Calculated properties

Q: What does r2SCAN+rVV10 give for BaCaPtAl in R3m?
A: The real part of the dielectric function at 633 nm is -8.7 and the ε2 at 633 nm is 9.1.

Q: What does r2SCAN+U and HSE06 give for Cr3B7O13Cl in F-43c (remark: signs depend on the cell's orientation)?
A: The piezoelectric matrix element d14 (strain-charge form) is 11.9 pC/N.

Q: What does r2SCAN give for laffittite (AgHgAsS3) (T = 300 K)?
A: The phonon frequency below which 50% of the heat is carried for a grain size of 100 nm is 22 1/cm and the phonon frequency below which 90% of the heat is carried for a grain size of 100 nm is 122 1/cm.

Task: estimate the r2SCAN result for Mg3B7O13F in R3c.
Answer: static dielectric constant κ 6.0

Q: What does PBEsol give for Mn2CoGe in F-43m (-2% biaxial strain parallel to (001)) (remark: without LO-TO splitting)?
A: The top zone-centre optical mode is 279 1/cm.

Q: What does r2SCAN give for a (100)-oriented LiAgF4 surface in Pbcm?
A: The surface energy σ is 0.15 J m⁻².

Q: What does r2SCAN with HSE06 band edges give for interstitial H (H_i) in InSbO4 in P2_1/c (defect formation energy minimized over growth conditions)?
A: The ΔHf (EF = E_VBM + Eg/2) is -0.77 eV.

Task: estimate the r2SCAN result for a (10-10)-oriented SrLaGa4 surface in P6/mmm (terminated by a half layer of SrLa, with 2 Ga beneath).
Answer: surface energy σ 1.25 J m⁻²

Q: What does r2SCAN give for Sc3Fe2Ge7 in Cmmm?
A: The electronic DOS at the Fermi energy is 0.50 per eV per atom.

Task: estimate the r2SCAN result for PdTiO4 in Cmmm.
Answer: vib. free energy (50 K) 74 meV per atom, vib. free energy (100 K) 73 meV per atom, vib. free energy (200 K) 66 meV per atom, vib. free energy (298 K) 53 meV per atom, vib. free energy (600 K) -23 meV per atom and vib. free energy (1000 K) -177 meV per atom

Task: estimate the r2SCAN+rVV10 result for Hg2TiV2S6 in C2/m.
Answer: total DOS at the Fermi energy calculated with SOC 0.32 per eV per atom

Task: estimate the r2SCAN result for Al3La on amorphous HfO2 (remark: a learned potential made the glass).
Answer: metal work function after separation from the dielectric 2.790 eV and unrelaxed work of separation 2.305 J m⁻²